{"formula": "rhombohedral Cs₄La₃YS₈", "sg": "R-3m, rhombohedral", "xc": "r²SCAN+rVV10", "mean electron mass [electron masses]": 0.61}
{"formula": "trigonal Cd₂Hg₃ZnS₆", "sg": "P3m1, trigonal", "xc": "HSE06 hybrid DFT", "mean electron mass [electron masses]": 0.12}
{"formula": "monoclinic C₄H₁₄CdCl₂N₂O₅S", "sg": "P2₁, monoclinic", "xc": "r²SCAN+rVV10", "mean electron mass [electron masses]": 0.83}
{"formula": "monoclinic C₃H₉ClPb", "sg": "P2₁/m, monoclinic", "case": "at 4 GPa", "xc": "GLLB-SC", "mean electron mass [electron masses]": 0.77}
{"formula": "Ga4TeSe3", "sg": "R3m", "xc": "rev-vdW-DF2", "mean electron mass [electron masses]": 0.09}
{"formula": "triclinic KCoFe₂Cl₈", "sg": "P1, triclinic", "xc": "r²SCAN+U+rVV10", "mean electron mass [electron masses]": 15.00}
{"formula": "trigonal HfHgSe₂", "sg": "P3m1, trigonal", "xc": "GGA-PBEsol", "remark": "doubtful: the gap is so narrow that the bands may be inverted", "mean electron mass [electron masses]": 0.27}
{"formula": "Zn2(O2)F4", "sg": "Cm", "xc": "r²SCAN+rVV10", "mean electron mass [electron masses]": 5.90}
{"formula": "triclinic RbTlCo₂Br₈", "sg": "P-1, triclinic", "xc": "r²SCAN+U+rVV10", "mean electron mass [electron masses]": 18.00}
{"formula": "MgZn4Se2Te3", "sg": "R3m", "xc": "rev-vdW-DF2", "mean electron mass [electron masses]": 0.10}
{"formula": "SnGeSTe", "sg": "Pmn21", "xc": "rVV10", "remark": "doubtful: two programs disagree under rVV10", "mean electron mass [electron masses]": 0.44}
{"formula": "orthorhombic Tl₃I₂Br", "sg": "Immm, orthorhombic", "xc": "r²SCAN+rVV10", "mean electron mass [electron masses]": 0.34}
{"formula": "monoclinic Na₂SrNpCl₈", "sg": "P2/m, monoclinic", "xc": "r²SCAN+rVV10", "mean electron mass [electron masses]": 18.00}
{"formula": "monoclinic SrCo₃O(PO₄)₃", "sg": "P2₁/m, monoclinic", "xc": "r²SCAN+U", "mean electron mass [electron masses]": 49.00}
{"formula": "C2As2F12N2Te4", "sg": "P21/c", "case": "at 1 GPa", "xc": "r²SCAN+D4", "mean electron mass [electron masses]": 1.99}
{"formula": "tetragonal Sc₂InAlN₄", "sg": "P4mm, tetragonal", "xc": "TASK", "mean electron mass [electron masses]": 0.34}